Simulation summary

Crystal; Symmetry; Theory; Remark; Result
Sr2PtSnO6; P21/c; r²SCAN; -; "unit cell volume (Z = 2) 256.8 Å³; volume per atom 12.84 Å³"
tetragonal HfGa₂Al; I4/mmm; PET-OMat-S (machine-learned potential); -; unit cell volume (8 atoms) 138.3 Å³
AlN; P-6m2; PET-MAD-S 1.6 (machine-learned potential); -; "unit cell volume 17.23 Å³; number of atoms in the cell 2; volume per atom 8.613 Å³"
In2AsP; Cm; rMS-RPBEl; -; unit cell volume (16 atoms) 443.3 Å³
orthorhombic HfZnAsN; Pmmn; r²SCAN; -; unit cell volume (8 atoms) 138.8 Å³
In5B2P4As3; R3m; GFN1-xTB (tight binding); -; unit cell volume (hexagonal axes, 42 atoms) 960.4 Å³
rhombohedral YTiO₃; R3̄c; SevenNet-l3i5 (machine-learned potential); -; unit cell volume (hexagonal axes, Z = 6) 353.2 Å³
orthorhombic La₃Si₃F₂; Amm2; r2SCAN+rVV10; -; "unit cell volume 662.7 Å³; number of atoms in the cell 32"
trigonal NiTiIrO₆; P312; r2SCAN+U; -; "unit cell volume (Z = 1) 92.16 Å³; volume per atom 10.24 Å³"
monoclinic Sn₃GeSe₈; P2/m; DFT-LDA; -; "unit cell volume 287.2 Å³; number of formula units Z 1"
monoclinic Rb₂Cu₂Cl₃Br₃; Cm; GGA-PBEsol; -; "unit cell volume 513.5 Å³; number of formula units Z 2"
cubic Ni₂₀Zn₃B₆; Fm3̄m; GGA-PBE; -; "unit cell volume 1153 Å³; number of atoms in the cell 116"
rhombohedral Al₂Sn₃N₄; R3m; r2SCAN+rVV10; -; "unit cell volume (hexagonal axes, Z = 3) 389.1 Å³; volume per atom 14.41 Å³"
hexagonal Ce₃Al; -; SCAN; -; "unit cell volume 209.4 Å³; number of formula units Z 2"
CsCl-type FeSi; -; LAK; -; "unit cell volume 20.69 Å³; number of atoms in the cell 2"
monoclinic FeTiV₄O₁₂; C2; r2SCAN+U; -; "unit cell volume 491.0 Å³; number of atoms in the cell 36"
Y2Zr2Zn3Cd; I4mm; r²SCAN; -; "unit cell volume 338.8 Å³; number of formula units Z 2; volume per atom 21.18 Å³"
hexagonal LuAuO₂; P6₃/mmc; r²SCAN; -; "unit cell volume 125.0 Å³; number of atoms in the cell 8; volume per atom 15.62 Å³"
tetragonal ordered HgS₀.₅Te₀.₅; I4̄2d; r²SCAN; -; "unit cell volume 488.4 Å³; number of atoms in the cell 16"
monoclinic SnNbO₃F; P2₁/c; r2SCAN+rVV10; -; "unit cell volume 332.9 Å³; number of formula units Z 4; volume per atom 13.87 Å³"
BaMn2SbAs; I4mm; GGA-PBEsol; not the ground state; unit cell volume (Z = 2) 213.6 Å³
purple plague (AuAl2); Fm-3m; GGA-PBE; -; "unit cell volume 222.3 Å³; number of formula units Z 4; volume per atom 18.52 Å³"
triclinic CuBe₈Al₇Si₈N₂₄; P1; r²SCAN; -; unit cell volume (48 atoms) 433.9 Å³
monoclinic TaTiGe₂Si₂; C2; PET-OMAD-S (machine-learned potential); -; unit cell volume (Z = 2) 178.2 Å³
tetragonal ZrNbFe₂; P4/mmm; HSE; doubtful; "unit cell volume 67.57 Å³; number of atoms in the cell 4"
orthorhombic TlBiO₃; Pbcm; GGA-PBEsol; -; "unit cell volume (Z = 4) 345.0 Å³; volume per atom 17.25 Å³"
monoclinic K₂HgTe₂; C2/m; r²SCAN; -; "unit cell volume 440.4 Å³; number of atoms in the cell 10"
Ca4GeBr4; P-43m; SCAN; -; "unit cell volume (9 atoms) 318.0 Å³; volume per atom 35.33 Å³"
tetragonal Re₂Al; I4/mmm; HSE; -; "unit cell volume 84.51 Å³; number of atoms in the cell 6"
K2W3O9; P4/mmm; r²SCAN; -; "unit cell volume 175.7 Å³; number of formula units Z 1"
ZrTa2C3; P-3m1; r²SCAN; -; "unit cell volume 70.08 Å³; number of formula units Z 1"
orthorhombic MoZr₃O₈; C222; GGA-PBEsol; -; "unit cell volume 331.3 Å³; number of atoms in the cell 24; volume per atom 13.80 Å³"